Simulation summary

At the r2SCAN meta-GGA level, Zr<sub>4</sub>C<sub>2</sub>SbAs [P-6m2, no. 187] shows a bulk elastic modulus of 154 GPa.
According to r2SCAN meta-GGA, LaYW<sub>2</sub>C<sub>3</sub> [Cm, no. 8] has a bulk elastic modulus of 159 GPa.
According to r²SCAN+U, Zn<sub>2</sub>MnF<sub>6</sub> [R3, no. 146] has a bulk elastic modulus of 59 GPa.
According to r2SCAN meta-GGA, Sc3AlN4 [Cmmm] has a bulk elastic modulus of 221 GPa.
At the r2SCAN meta-GGA level, K2H2P2O6·2H2O [P21/c] shows a bulk elastic modulus of 30 GPa.
At the r2SCAN meta-GGA level, Mg<sub>2</sub>BN<sub>2</sub>Br [C2/c, no. 15] shows a bulk elastic modulus of 75 GPa.
At the LC-ωPBE level, Cu<sub>2</sub>CaSiSe<sub>4</sub> [I-42m, no. 121] shows a bulk elastic modulus of 57 GPa.
At the r²SCAN+rVV10 level, As<sub>4</sub>Te<sub>4</sub> [P2<sub>1</sub>/c, no. 14] shows a bulk elastic modulus of 16 GPa.
According to r2SCAN meta-GGA, AgGa2AsS2 [P-4m2] has a bulk elastic modulus of 69 GPa.
According to r2SCAN meta-GGA, NaLi<sub>4</sub>Sc<sub>6</sub>Cr<sub>3</sub>O<sub>6</sub>(CO<sub>3</sub>)<sub>10</sub> [P-1, no. 2] has a bulk elastic modulus of 70 GPa.
According to r2SCAN meta-GGA, Dy<sub>6</sub>Ni<sub>2</sub>Sn [Immm, no. 71] has a bulk elastic modulus of 60 GPa.
At the DFT (PBEsol) level, Pb<sub>5</sub>STe<sub>4</sub> [C2/m, no. 12] shows a bulk elastic modulus of 47 GPa.
At the r2SCAN meta-GGA level, TaNi<sub>2</sub>Ir [Cmcm, no. 63] shows a bulk elastic modulus of 274 GPa.
At the r²SCAN+U level, CsTiVF<sub>6</sub> [Imma, no. 74] shows a bulk elastic modulus of 47 GPa.
At the DFT (PBEsol) level, Lu<sub>3</sub>Ni<sub>2</sub>Au [P4/mmm, no. 123] shows a bulk elastic modulus of 106 GPa.
At the r2SCAN meta-GGA level, Y<sub>8</sub>Te [P-62m, no. 189] shows a bulk elastic modulus of 44 GPa.